First-principles data

formula; symmetry; functional; result
cubic Ti3PS3; I4_132; r2SCAN meta-GGA; "n(Ti 3d) per atom summed over filled states 2.8; centroid of the occupied Ti 3d PDOS (E_F = 0) -3.25 eV; n(P 3p) per atom summed over filled states 3.8; centroid of the occupied P 3p PDOS (E_F = 0) -4.49 eV; n(S 3p) per atom summed over filled states 4.6; centroid of the occupied S 3p PDOS (E_F = 0) -4.05 eV"
Sc4CuZn2Ga; R-3m; r2SCAN meta-GGA; "n(Sc 3d) per atom summed over filled states 2.0; centroid of the occupied Sc 3d PDOS (E_F = 0) -1.73 eV; n(Cu 3d) per atom summed over filled states 9.7; centroid of the occupied Cu 3d PDOS (E_F = 0) -3.23 eV; n(Zn 3d) per atom summed over filled states 9.9; centroid of the occupied Zn 3d PDOS (E_F = 0) -7.36 eV"
orthorhombic Fe(NH3)2PO4; Pnma; r2SCAN+U; "n(Fe 3d) per atom summed over filled states 5.6; barycentre of the filled part of the Fe 3d band referenced to the valence band edge E_v -5.44 eV; n(P 3p) per atom summed over filled states 1.0; barycentre of the filled part of the P 3p band referenced to the valence band edge E_v -4.84 eV; n(O 2p) per atom summed over filled states 5.1; barycentre of the filled part of the O 2p band referenced to the valence band edge E_v -2.63 eV"
YScCTe; P-3m1; r2SCAN meta-GGA; "n(Y 4d) per atom summed over filled states 1.9; n(Sc 3d) per atom summed over filled states 1.7; n(C 2p) per atom summed over filled states 3.5; centroid of the occupied C 2p PDOS (E_F = 0) -1.81 eV; n(Te 5s) per atom summed over filled states 1.7; centroid of the occupied Te 5s PDOS (E_F = 0) -11.61 eV"
Sc4Te4Se; C2/m; r2SCAN+rVV10; "n(Se 4p) per atom summed over filled states 4.7; centroid of the occupied Se 4p PDOS (E_F = 0) -5.24 eV"
hexagonal Y3RuIn3Ge2; P-62m; r2SCAN meta-GGA; "n(Y 4d) per atom summed over filled states 2.0; centroid of the occupied Y 4d PDOS (E_F = 0) -2.39 eV; n(Ru 4d) per atom summed over filled states 7.5; centroid of the occupied Ru 4d PDOS (E_F = 0) -1.65 eV; n(In 5s) per atom summed over filled states 1.0; centroid of the occupied In 5s PDOS (E_F = 0) -6.14 eV"
triclinic ZnGe13Si17P; P1; r2SCAN meta-GGA; "n(Si 3p) per atom summed over filled states 2.8; centroid of the occupied Si 3p PDOS (E_F = 0) -3.60 eV; n(P 3p) per atom summed over filled states 3.7; centroid of the occupied P 3p PDOS (E_F = 0) -3.85 eV"
rhombohedral LaTiO3; R-3c; r2SCAN+U; "n(O 2p) per atom summed over filled states 4.9; barycentre of the filled part of the O 2p band referenced to the valence band edge E_v -4.84 eV"